compound, symmetry, case, method, result
RuOs2Al2Ge3, P-4n2, temperature: 300, DFT (r2SCAN), lattice thermal conductivity κ_L in the c direction at 300 K from the phonon BTE with the r2SCAN functional 0.86 W m-1 K-1
Zn2BeSe3, Imm2, temperature: 300, r²SCAN+rVV10, lattice thermal conductivity κ_L in the c direction at 300 K from the phonon BTE with the r2SCAN functional 16.77 W m-1 K-1
Na3InO3, P21/c, temperature: 300, DFT (r2SCAN), lattice thermal conductivity κ_L in the c direction at 300 K from the phonon BTE with the r2SCAN functional 1.80 W m-1 K-1
Al4B6O15, R3, temperature: 300, DFT (r2SCAN), lattice thermal conductivity κ_L in the c direction at 300 K from the phonon BTE with the r2SCAN functional 24.46 W m-1 K-1; ratio of lattice thermal conductivity to coefficient of linear thermal expansion at 300 K (r2SCAN) 3.81 MW/m